Simulation summary

Task: estimate the r²SCAN+SOC result for MgIn2P2 (magnesium indium phosphide) in P6_3/mmc (remark: doubtful: it includes the strain energy of another functional's geometry).
Answer: formation energy -0.42 eV per atom

Q: What does SevenNet-0 (machine-learned potential) give for HfZr2PtAu2Al3 in Amm2?
A: The formation energy is -0.77 eV per atom.

Q: What does r2SCAN meta-GGA give for LaYGa2 in P4/mmm?
A: The formation energy is -0.65 eV per atom.

Q: What does r2SCAN meta-GGA give for MgYZn2In in I-4m2?
A: The formation energy is -0.37 eV per atom.